Calculations on Rh₃V₂Zn (space group P4/mmm) with DFT (r2SCAN) yield an electric field gradient Vzz at V of 1.22 ×10²¹ V/m², a vanadium electric field gradient (EFG) asymmetry parameter of 0.00, an absolute value of the nuclear quadrupole coupling constant of vanadium of 1.54 MHz, a highest V NQR frequency of 0.330 MHz, an electric field gradient Vzz at Zn of -0.37 ×10²¹ V/m² and a zinc electric field gradient (EFG) asymmetry parameter of 0.00.

Calculations on GdY3Ni4 (space group Pm) with DFT (r2SCAN) yield an electric field gradient Vzz at Gd of -9.30 ×10²¹ V/m², a gadolinium electric field gradient (EFG) asymmetry parameter of 0.54, an absolute value of the nuclear quadrupole coupling constant of gadolinium of 286 MHz and a highest Gd NQR frequency of 150 MHz.

Calculations on H₄RaZn (space group Pnma) with DFT (r2SCAN) yield an electric field gradient Vzz at Ra of -7.87 ×10²¹ V/m², a radium electric field gradient (EFG) asymmetry parameter of 0.32, an electric field gradient Vzz at Zn of -2.62 ×10²¹ V/m², a zinc electric field gradient (EFG) asymmetry parameter of 0.04, an absolute value of the nuclear quadrupole coupling constant of zinc of 7.72 MHz and a highest Zn NQR frequency of 2.32 MHz.

Calculations on Sr3NiInO6 (space group C2/c) with r2SCAN+U yield an electric field gradient Vzz at Ni of -6.38 ×10²¹ V/m², a nickel electric field gradient (EFG) asymmetry parameter of 0.25, an absolute value of the nuclear quadrupole coupling constant of nickel of 25.0 MHz, a highest Ni NQR frequency of 12.6 MHz, an electric field gradient Vzz at In of -11.9 ×10²¹ V/m² and an indium electric field gradient (EFG) asymmetry parameter of 0.23.

Calculations on F₆Li₂Tc (space group P-31m) with DFT (r2SCAN) yield an electric field gradient Vzz at Li of -0.042 ×10²¹ V/m², a lithium electric field gradient (EFG) asymmetry parameter of 0.00, an absolute value of the nuclear quadrupole coupling constant of lithium of 0.041 MHz, a highest Li NQR frequency of 0.021 MHz, an electric field gradient Vzz at Tc of -0.66 ×10²¹ V/m² and a technetium electric field gradient (EFG) asymmetry parameter of 0.00.

Calculations on LaO₈S₂Tl (space group R-3m) with DFT (r2SCAN) yield an electric field gradient Vzz at S of 0.76 ×10²¹ V/m², a sulfur electric field gradient (EFG) asymmetry parameter of 0.00, an absolute value of the nuclear quadrupole coupling constant of sulfur of 1.27 MHz and a highest S NQR frequency of 0.635 MHz.

With DFT (r2SCAN), we obtain for AlGa₄Ir₅ (space group P4/mmm) an electric field gradient Vzz at Al of 0.12 ×10²¹ V/m², an aluminum electric field gradient (EFG) asymmetry parameter of 0.00, an absolute value of the nuclear quadrupole coupling constant of aluminum of 0.432 MHz and a highest Al NQR frequency of 0.130 MHz.

Calculations on Au₅Bi₄Pd (space group I4) with DFT (r2SCAN) yield an electric field gradient Vzz at Pd of -5.22 ×10²¹ V/m², a palladium electric field gradient (EFG) asymmetry parameter of 0.00, an absolute value of the nuclear quadrupole coupling constant of palladium of 83.3 MHz, a highest Pd NQR frequency of 25.0 MHz, an electric field gradient Vzz at Bi of 13.6 ×10²¹ V/m² and a bismuth electric field gradient (EFG) asymmetry parameter of 0.25.

Calculations on Br₆KPuZn (space group P-31c) with r2SCAN+U yield an electric field gradient Vzz at K of -0.44 ×10²¹ V/m², a potassium electric field gradient (EFG) asymmetry parameter of 0.14, an absolute value of the nuclear quadrupole coupling constant of potassium of 0.647 MHz, a highest K NQR frequency of 0.325 MHz, an electric field gradient Vzz at Zn of -0.35 ×10²¹ V/m² and a zinc electric field gradient (EFG) asymmetry parameter of 0.52.

With DFT (r2SCAN), we obtain for CuNi₃Y₂ (space group P6₃/mmc) an electric field gradient Vzz at Cu of -4.07 ×10²¹ V/m², a copper electric field gradient (EFG) asymmetry parameter of 0.00, an absolute value of the nuclear quadrupole coupling constant of copper of 21.6 MHz and a highest Cu NQR frequency of 10.8 MHz.

Calculations on Cl₆LiMnPb (space group P-31c) with r2SCAN+U yield an electric field gradient Vzz at Li of 0.00 ×10²¹ V/m², an electric field gradient Vzz at Pb of -2.33 ×10²¹ V/m², a lead electric field gradient (EFG) asymmetry parameter of 0.00, an electric field gradient Vzz at Mn of -0.11 ×10²¹ V/m², a manganese electric field gradient (EFG) asymmetry parameter of 0.00 and an absolute value of the nuclear quadrupole coupling constant of manganese of 0.865 MHz.

With DFT (r2SCAN), we obtain for Ag6AuBi (space group P4/mmm) an electric field gradient Vzz at Bi of 15.9 ×10²¹ V/m², a bismuth electric field gradient (EFG) asymmetry parameter of 0.00, an absolute value of the nuclear quadrupole coupling constant of bismuth of 163 MHz and a highest Bi NQR frequency of 27.1 MHz.

With DFT (r2SCAN), we obtain for AsC₂SeTi₄ (space group P-6m2) an electric field gradient Vzz at C of 0.25 ×10²¹ V/m², a carbon electric field gradient (EFG) asymmetry parameter of 0.00, an electric field gradient Vzz at As of -9.13 ×10²¹ V/m², an arsenic electric field gradient (EFG) asymmetry parameter of 0.00, an absolute value of the nuclear quadrupole coupling constant of arsenic of 68.7 MHz and a highest As NQR frequency of 34.3 MHz.

With DFT (r2SCAN), we obtain for Au₂PdSb₂Sn₂ (space group C2/m) an electric field gradient Vzz at Pd of -3.13 ×10²¹ V/m², an absolute value of the nuclear quadrupole coupling constant of palladium of 50.0 MHz, a highest Pd NQR frequency of 14.9 MHz, an electric field gradient Vzz at Sn of 15.7 ×10²¹ V/m² and a tin electric field gradient (EFG) asymmetry parameter of 0.12.

Calculations on Ba₂Cu₃PtSb₄ (space group P-4m2) with DFT (r2SCAN) yield an electric field gradient Vzz at Ba of -1.57 ×10²¹ V/m², a barium electric field gradient (EFG) asymmetry parameter of 0.73, an absolute value of the nuclear quadrupole coupling constant of barium of 8.96 MHz and a highest Ba NQR frequency of 4.86 MHz.

Calculations on Ga₂RhZr (space group Cmcm) with DFT (r2SCAN) yield an electric field gradient Vzz at Ga of 4.38 ×10²¹ V/m², a gallium electric field gradient (EFG) asymmetry parameter of 0.24, an absolute value of the nuclear quadrupole coupling constant of gallium of 18.1 MHz and a highest Ga NQR frequency of 9.14 MHz.

With DFT (r2SCAN), we obtain for Ag₂NdS₃Tl (space group Pnma) an electric field gradient Vzz at Tl of -4.04 ×10²¹ V/m² and a thallium electric field gradient (EFG) asymmetry parameter of 0.27.

With r2SCAN+rVV10, we obtain for Ag₂Br₆HgSn₂ (space group P-1) an electric field gradient Vzz at Ag of -9.08 ×10²¹ V/m², a silver electric field gradient (EFG) asymmetry parameter of 0.28, an electric field gradient Vzz at Sn of -10.0 ×10²¹ V/m² and a tin electric field gradient (EFG) asymmetry parameter of 0.54.

Calculations on LaRuScSi₂ (space group I-4m2) with DFT (r2SCAN) yield an electric field gradient Vzz at Si of -3.66 ×10²¹ V/m² and a silicon electric field gradient (EFG) asymmetry parameter of 0.30.

Calculations on KO₈TaV₂ (space group Pnma) with DFT (r2SCAN) yield an electric field gradient Vzz at K of 1.14 ×10²¹ V/m², a potassium electric field gradient (EFG) asymmetry parameter of 0.69, an absolute value of the nuclear quadrupole coupling constant of potassium of 1.66 MHz, a highest K NQR frequency of 0.895 MHz, an electric field gradient Vzz at Ta of -4.28 ×10²¹ V/m² and a tantalum electric field gradient (EFG) asymmetry parameter of 0.78.

With r2SCAN+rVV10, we obtain for BiCuSe₂ (space group Pnma) an electric field gradient Vzz at Bi of -31.7 ×10²¹ V/m², a bismuth electric field gradient (EFG) asymmetry parameter of 0.26, an absolute value of the nuclear quadrupole coupling constant of bismuth of 324 MHz, a highest Bi NQR frequency of 53.7 MHz, an electric field gradient Vzz at Cu of -0.33 ×10²¹ V/m² and a copper electric field gradient (EFG) asymmetry parameter of 0.30.

Calculations on Ba₂InTl (space group Amm2) with DFT (r2SCAN) yield an electric field gradient Vzz at Tl of 6.84 ×10²¹ V/m², a thallium electric field gradient (EFG) asymmetry parameter of 0.64, an electric field gradient Vzz at In of 3.79 ×10²¹ V/m², an indium electric field gradient (EFG) asymmetry parameter of 0.76, an absolute value of the nuclear quadrupole coupling constant of indium of 70.7 MHz and a highest In NQR frequency of 11.2 MHz.

Calculations on GeNiSc₂Si (space group C2/m) with DFT (r2SCAN) yield an electric field gradient Vzz at Ni of 2.16 ×10²¹ V/m², a nickel electric field gradient (EFG) asymmetry parameter of 0.73, an absolute value of the nuclear quadrupole coupling constant of nickel of 8.46 MHz, a highest Ni NQR frequency of 4.59 MHz, an electric field gradient Vzz at Ge of 9.95 ×10²¹ V/m² and a germanium electric field gradient (EFG) asymmetry parameter of 0.43.

With DFT (r2SCAN), we obtain for H₆IrNaSr (space group F-43m) an electric field gradient Vzz at Na of 0.00 ×10²¹ V/m², an electric field gradient Vzz at Sr of 0.00 ×10²¹ V/m², an electric field gradient Vzz at Ir of 0.00 ×10²¹ V/m², an electric field gradient Vzz at H of 1.17 ×10²¹ V/m², a hydrogen electric field gradient (EFG) asymmetry parameter of 0.17 and an absolute value of the nuclear quadrupole coupling constant of hydrogen of 0.081 MHz.